When Ca2 Se3 Y1 (P-3m1, no. 164) is calculated with DFT (r2SCAN), the shear modulus G is 41 GPa and the E is 100 GPa.